DFT results

Calculations on Dy3FeGaSe7 (P63) with hybrid DFT (HSE06) (remark: 4f levels left out) yield a calculated min. direct gap of 2.48 eV.